Q: What does DFT (PBE) give for PbTiN2 (R-3m)?
A: The unit cell volume (hexagonal axes) is 159.0 Å³ and the number of atoms in the cell is 12.

Q: What does r2SCAN meta-GGA give for NaP$_2$PdRb (Cmcm)?
A: The unit cell volume is 478.4 Å³, the number of formula units Z is 4 and the volume per atom is 23.92 Å³.

Q: What does r2SCAN meta-GGA give for Ni3Pt2 (R-3m)?
A: The unit cell volume (hexagonal axes) is 194.2 Å³ and the number of atoms in the cell is 15.

Q: What does DFT-LDA give for SnCdO2 (Cmc21) (remark: doubtful: it relaxed to a cell whose proportions differ from the given one's by over 8%)?
A: The unit cell volume is 228.1 Å³ and the number of formula units Z is 4.

Q: What does PET-MAD-S 1.6 (machine-learned potential) give for TiMo2 (P4/nmm)?
A: The unit cell volume is 96.88 Å³, the number of atoms in the cell is 6 and the volume per atom is 16.15 Å³.

Task: estimate the r2SCAN meta-GGA result for Ag$_2$BaS$_2$ (P$\bar{3}$m1).
Answer: unit cell volume (Z = 1) 120.6 Å³ and volume per atom 24.11 Å³

Q: What does HSE06 hybrid DFT give for InMgPt$_2$ (P4/mmm)?
A: The unit cell volume (Z = 1) is 65.90 Å³.

Task: estimate the r²SCAN+rVV10 result for FeLa$_6$Te$_8$ (I$\bar{4}$).
Answer: unit cell volume (Z = 2) 912.6 Å³ and volume per atom 30.42 Å³

Task: estimate the HSE06+D3 result for CrK$_2$O$_4$ (Pnma).
Answer: unit cell volume 449.1 Å³ and number of formula units Z 4

Q: What does DFT (PBE) give for PSe$_3$Sn (P2$_1$/c)?
A: The unit cell volume is 544.7 Å³ and the number of atoms in the cell is 20.

Task: estimate the SevenNet-0 (machine-learned potential) result for AuPd$_2$Ta (Fmmm).
Answer: unit cell volume (Z = 4) 260.1 Å³

Task: estimate the PET-OMat-S (machine-learned potential) result for C$_6$SiSn$_5$ (Cm).
Answer: unit cell volume (Z = 2) 375.3 Å³

Task: estimate the r2SCAN meta-GGA result for Co$_2$NiSi$_6$ (I4/mmm).
Answer: unit cell volume (Z = 2) 226.8 Å³

Task: estimate the OFR2 result for Sn$_4$Ti$_6$Zr (R$\bar{3}$m).
Answer: unit cell volume (hexagonal axes, 33 atoms) 623.6 Å³

Q: What does HSE06 hybrid DFT give for IrO$_8$Pt$_2$Ru (Immm) (remark: doubtful)?
A: The unit cell volume is 254.2 Å³ and the number of atoms in the cell is 24.

Q: What does r2SCAN meta-GGA give for HfN$_4$W$_2$ (Pnnm)?
A: The unit cell volume (14 atoms) is 158.1 Å³.